Calculated properties

DFT (PBEsol) gives trigonal Hf₆PtSn in P3̄ ((0001) plane strained biaxially by +4.5%) a mean density of states in a window of roughly ±0.4 eV centred on E_F of 0.868 states/eV per atom, an E(ε) − E(0) of 50.33 meV per atom and a ⟨σ_∥⟩ (tension positive) of 8.439 GPa.
HSE12s gives TiAlB4 in P6/mmm (1 + 1 superlattice) a mean density of states in a window of roughly ±0.4 eV centred on E_F of 0.200 states/eV per atom.
hybrid DFT (HSE06) predicts that hexagonal B₆ScTi₂ in P6/mmm (constrained to the ScV₂B₆ lattice) has a mean density of states in a window of roughly ±0.4 eV centred on E_F of 0.148 states/eV per atom, a G_Hill of 311.3 GPa, a VRH-averaged elastic modulus E of 704.1 GPa, an elastic constant C11 of 776.0 GPa, an elastic constant C12 of 81.25 GPa and an elastic constant C13 of 146.0 GPa.
DFT (r2SCAN) gives monoclinic Bi₂SbSc₆Te₃ in C2/m ((001) plane strained biaxially by -4.5%) a mean density of states in a window of roughly ±0.4 eV centred on E_F of 0.517 states/eV per atom, an E(ε) − E(0) of 34.16 meV per atom and a ⟨σ_∥⟩ (tension positive) of -4.801 GPa.
hybrid DFT (HSE06) predicts that the neutral point defect V_Ni (next to 5 Cu and 3 Ni) in orthorhombic Cu₅Ni₅Sc₂ in Pmmm (24-site supercell) has a mean density of states in a window of roughly ±0.4 eV centred on E_F of 0.411 states/eV per atom.
DFT (LDA) predicts that tetragonal Al₃NbNiRh in I4/mmm has a mean density of states in a window of roughly ±0.4 eV centred on E_F of 0.509 states/eV per atom and a ΔE_mix vs. P4/mmm NbNi₂Al₃ and P4/mmm NbRh₂Al₃ of 35.19 meV per atom.
r2SCAN+rVV10 predicts that the point defect Li_Ti (12-fold site) in tetragonal Se₄Ti₅ in I4/m (1 in every 15 substituted) has a mean density of states in a window of roughly ±0.4 eV centred on E_F of 0.680 states/eV per atom.
hybrid DFT (HSE06) gives a neutral Te vacancy in Sc5Ge2Te2 in Cmce (36-atom cell) a mean density of states in a window of roughly ±0.4 eV centred on E_F of 0.690 states/eV per atom.